Simulation summary

Compound; Symmetry; System; Method; Result
MnZnSiO4(110); Cmcm; terminated by half a plane of Mn over 3 O; r2SCAN+U; displacement of surface manganese atoms away from the middle of the slab -0.61 Å
Mn2Ba2OSe2F2(103); I4/mmm; terminated by half a plane of MnO over Se; r2SCAN; "displacement of surface manganese atoms away from the middle of the slab -0.37 Å; displacement of surface oxygen atoms away from the middle of the slab -0.39 Å"
Hf2Pt2InSb; I-42d; (101) surface, ending in half a plane of Pt over HfSb; r2SCAN; displacement of surface platinum atoms away from the middle of the slab -0.27 Å
MoMgBa2O6(110); Fm-3m; terminated by 2 O over Ba2MgMoO2; r2SCAN; displacement of surface oxygen atoms away from the middle of the slab -0.09 Å
iridium pentafluoride(110); C2/c; terminated by F over F and F; r2SCAN+rVV10; displacement of surface fluorine atoms away from the middle of the slab 0.02 Å
α-selenium dioxide(100); -; terminated by O over SeO2; r2SCAN+rVV10; displacement of surface oxygen atoms away from the middle of the slab 0.11 Å
MnNaRb2O4(010); P2_1/m; terminated by O over Rb2NaMnO2; r2SCAN+U; displacement of surface oxygen atoms away from the middle of the slab -0.30 Å
IrP2; P21/c; (010) surface, ending in P over Ir; r2SCAN; displacement of surface phosphorus atoms away from the middle of the slab 0.01 Å
InSc6S3(100); P2_1/m; terminated by In over Sc; r2SCAN; displacement of surface indium atoms away from the middle of the slab -0.18 Å
CaCu5-type Pt5Nd(10-11); -; terminated by half a plane of Pt over Pt and NdPt2; r2SCAN; displacement of surface platinum atoms away from the middle of the slab -0.12 Å
ReYbBa2O6(111); Fm-3m; terminated by half a plane of Yb over BaO3; r2SCAN; displacement of surface ytterbium atoms away from the middle of the slab -0.13 Å
Zn2MgLa(110); Fm-3m; terminated by Zn2MgLa over Zn2MgLa; r2SCAN; "displacement of surface lanthanum atoms away from the middle of the slab 0.02 Å; displacement of surface magnesium atoms away from the middle of the slab -0.11 Å; displacement of surface zinc atoms away from the middle of the slab 0.09 Å"
cubic Laves phase Pd2Sr(110); -; terminated by half a plane of Pd over SrPd; r2SCAN; displacement of surface palladium atoms away from the middle of the slab -0.21 Å
CuCaP2O7(100); P2_1/c; terminated by Ca over O; r2SCAN; displacement of surface calcium atoms away from the middle of the slab -0.38 Å
Sr2FeTaO6; P21/c; (10-1) surface, ending in half a plane of O over half a plane of O and O; r2SCAN+U; displacement of surface oxygen atoms away from the middle of the slab -0.16 Å
GdCoSi2; Cmcm; (110) surface, ending in Gd over Si; r2SCAN; displacement of surface gadolinium atoms away from the middle of the slab -0.21 Å
D022 hafnium trialuminide(112); -; terminated by HfAl3 over HfAl3; r2SCAN; displacement of surface hafnium atoms away from the middle of the slab -0.07 Å
defect chalcopyrite zinc aluminum selenide(100); -; terminated by half a plane of Se over ZnAl2; r2SCAN; displacement of surface selenium atoms away from the middle of the slab 0.11 Å
AgZn2GaSe4; I-42m; (001) surface, ending in half a plane of Zn over 2 Se; r2SCAN; displacement of surface zinc atoms away from the middle of the slab -1.29 Å
SnAu3Sb2(101); I4/mmm; terminated by half a plane of Sn over Au; r2SCAN; displacement of surface tin atoms away from the middle of the slab -0.17 Å
PbAgHo(10-10); P6_3mc; terminated by half a plane of Ho over AgPb; r2SCAN; displacement of surface holmium atoms away from the middle of the slab -0.61 Å
CaMnB2O6(10-14); R-3; terminated by O over O and B; r2SCAN+U; displacement of surface oxygen atoms away from the middle of the slab -0.25 Å
SnMg3(10-10); P6_3/mmc; terminated by MgSn over 2 Mg; r2SCAN; "displacement of surface magnesium atoms away from the middle of the slab 0.02 Å; displacement of surface tin atoms away from the middle of the slab -0.07 Å"
MgAlO5P(100); P2_1/c; terminated by Mg over O; r2SCAN; displacement of surface magnesium atoms away from the middle of the slab -1.25 Å
Ba2O(100); P4/nmm; terminated by Ba2O over Ba2O; r2SCAN+rVV10; "displacement of surface barium atoms away from the middle of the slab 0.08 Å; displacement of surface oxygen atoms away from the middle of the slab -0.20 Å"
Rh3YB2(11-21); P6/mmm; terminated by half a plane of Rh over YRh2B2; r2SCAN; displacement of surface rhodium atoms away from the middle of the slab -0.34 Å
Ca2YGaTe5; Cmc21; (100) surface, ending in Ca2YGaTe5 over Ca2YGaTe5; r2SCAN+rVV10; "displacement of surface gallium atoms away from the middle of the slab -0.39 Å; displacement of surface calcium atoms away from the middle of the slab -0.38 Å; displacement of surface yttrium atoms away from the middle of the slab -0.33 Å"
Ni5Sb2(20-1); C2/m; terminated by NiSb over Ni3Sb; r2SCAN; "displacement of surface antimony atoms away from the middle of the slab -0.04 Å; displacement of surface nickel atoms away from the middle of the slab -0.26 Å"
rhombohedral NiLaO3(10-11); -; terminated by half a plane of LaO over O; r2SCAN; "displacement of surface lanthanum atoms away from the middle of the slab -0.03 Å; displacement of surface oxygen atoms away from the middle of the slab -0.18 Å"
SnGaMn(101); I4/mmm; terminated by half a plane of Mn over Sn; r2SCAN; displacement of surface manganese atoms away from the middle of the slab -0.21 Å
WLuO4(11-1); P2/c; terminated by O over 2 O; r2SCAN+U; displacement of surface oxygen atoms away from the middle of the slab -0.03 Å
MgSr2H6(01-11); P-3m1; terminated by 2 H over H; r2SCAN; displacement of surface hydrogen atoms away from the middle of the slab -0.14 Å